Simulation summary

wurtzite zinc telluride by HSE06 → volume of the conventional unit cell 116.3 Å³, number of formula units Z 2
La2Ag2Sn [P4/mbm, tetragonal] by r²SCAN → volume of the conventional unit cell 269.3 Å³, number of atoms in the cell 10
Mo2Ga5 [P4/mbm, tetragonal] by PET-MAD-S 1.6 (machine-learned potential) → volume of the conventional unit cell (Z = 2) 218.6 Å³, volume per atom 15.61 Å³
MgZnS2 [R3m, rhombohedral] by PET-OMAD-S (machine-learned potential) → volume of the conventional unit cell (hexagonal axes) 250.1 Å³, number of atoms in the cell 12, volume per atom 20.84 Å³
KTiOS [Pmm2] by PBE → volume of the conventional unit cell 89.35 Å³, number of atoms in the cell 4
CdHgTe2 [R3m, rhombohedral] by PET-OMAD-S (machine-learned potential) → volume of the conventional unit cell (hexagonal axes, 24 atoms) 826.8 Å³
BaMgAl [C2/m, monoclinic] by r²SCAN → volume of the conventional unit cell 408.1 Å³, number of formula units Z 4, volume per atom 34.01 Å³
NaCeTi2O6 [Pmn21] by r²SCAN+U → volume of the conventional unit cell 228.2 Å³, number of atoms in the cell 20
K2Li2HfTe4 [C2/m, monoclinic] by HSE06 → volume of the conventional unit cell (18 atoms) 542.6 Å³, volume per atom 30.14 Å³
In2SiS [I-42d, tetragonal] by HSE06 → volume of the conventional unit cell 434.9 Å³, number of formula units Z 4
Tl2Hg3S4 [C2/c, monoclinic] by r²SCAN0 → volume of the conventional unit cell 969.5 Å³, number of formula units Z 4
diamond-cubic Ge [Fd-3m] by LDA → volume of the conventional unit cell 174.8 Å³, number of atoms in the cell 8, volume per atom 21.85 Å³
hcp cesium by r²SCAN → volume of the conventional unit cell (2 atoms) 247.6 Å³
B1 barium selenide by AM05 → volume of the conventional unit cell (Z = 4) 286.2 Å³
CrTeI [Pmmn, orthorhombic] by PBE → volume of the conventional unit cell (6 atoms) 208.2 Å³
ScInN2 [P3m1, trigonal] by revTPSS → volume of the conventional unit cell (4 atoms) 60.73 Å³, volume per atom 15.18 Å³
In5Ge [Cmmm, orthorhombic] by r²SCAN → volume of the conventional unit cell (Z = 2) 302.8 Å³
MgHfO3 [P4mm] by SevenNet-l3i5+D3(BJ) (machine-learned potential) → volume of the conventional unit cell (5 atoms) 68.22 Å³
zircon lutetium orthovanadate by LAK → volume of the conventional unit cell (Z = 4) 312.2 Å³
TiMoAl2 [I4/mmm] by PBE → volume of the conventional unit cell 125.0 Å³, number of formula units Z 2
Cd2AsBr [I-42d] by HSE06+D3 → volume of the conventional unit cell 479.5 Å³, number of atoms in the cell 16, volume per atom 29.97 Å³
ScTaC2 [Pmmn, orthorhombic] by r²SCAN → volume of the conventional unit cell 93.92 Å³, number of formula units Z 2
Mg4Cd3ZnTe8 [P-4] by r²SCAN+rVV10 → volume of the conventional unit cell 530.1 Å³, number of atoms in the cell 16
Ra2AcSbO6 [I4/m, tetragonal] by r²SCANh → volume of the conventional unit cell 344.0 Å³, number of formula units Z 2, volume per atom 17.20 Å³
Cr2BiTe6 [P-31m, trigonal] by SevenNet-l3i5 (machine-learned potential) (remark: doubtful: it relaxed to a cell whose proportions differ from the given one's by over 8%) → volume of the conventional unit cell 272.3 Å³, number of atoms in the cell 9
delta-strontium metasilicate by HSEsol → volume of the conventional unit cell (30 atoms) 415.8 Å³
PdS6Cl2 [P21/c, monoclinic] by vdW-DF3-opt2 → volume of the conventional unit cell 493.4 Å³, number of formula units Z 2
Sc4SSe5 [C2/m, monoclinic] by HSE06 → volume of the conventional unit cell 476.0 Å³, number of formula units Z 2, volume per atom 23.80 Å³
SrMg2TeO6 [R-3, rhombohedral] by MACE-MPA-0+D3(BJ) (machine-learned potential) → volume of the conventional unit cell (hexagonal axes) 381.9 Å³, number of atoms in the cell 30
RhAuAg4 [Pmmm, orthorhombic] by PBEsol → volume of the conventional unit cell (6 atoms) 96.91 Å³
cubic cesium sodium iron chloride by PBE0 → volume of the conventional unit cell 1137 Å³, number of formula units Z 4
Mo3SSe4Te [Cm, monoclinic] by PBE+D3(BJ) → volume of the conventional unit cell (18 atoms) 361.9 Å³